DFT results

Calculations on Fe$_2$CaB$_2$ (I4/mmm) with PBEsol+DMFT yield a γ$_{el}$ of 27.485 mJ/(mol K²).
With PBEsol+DMFT, we obtain for CrTaTi (Imma) a γ$_{el}$ of 7.800 mJ/(mol K²).